Formula	Symmetry	Theory	Result
LuPdP	Amm2	SevenNet-0 (machine-learned potential)	unit-cell volume 109.7 Å³; number of formula units Z 2
MgTiIrCu	F-43m	r2SCAN	unit-cell volume (Z = 4) 233.0 Å³; volume per atom 14.56 Å³